According to r2SCAN, monoclinic Mg₂Pt₂Ga (space group C2/c) has a calculated density of 9.67 g/cc, an energy above the convex hull of competing phases of 31 meV/atom, a cohesive energy Ec of 4.32 eV per atom and a density of states at the Fermi level of 0.23 per eV per atom.